DFT results

crystal  space group  method  remark  result
Fe₂RhAl  P4/mmm  PBEsol  another spin order may be lower  net moment per formula unit 4.42 μB
KReF₆  Fm-3m  PBEsol  another spin order may be lower  total spin moment 2.0 μB/formula unit
NaCuMnS2  P2/m  PBE  -  magnetic moment per formula unit 0.00 μB
Mo₅P₃  P6₃/m  r2SCAN+rVV10  -  net magnetic moment per f.u. 0.00 Bohr magnetons
In₂Ga₃Sb₃As₂  Imm2  r2SCAN+rVV10  -  magnetic moment 0.00 μB per formula unit
Ni₃Al₆Si  R-3m  PBE  -  total magnetic moment 0.00 μB per formula unit
CeGa  Pm-3m  r2SCAN+SOC  another spin order may be lower  magnetic moment 0.86 μB/formula unit
Ca₅Bi₆NiO₁₂Cl₆  Pm  r²SCAN  -  total spin moment 0.00 μB/formula unit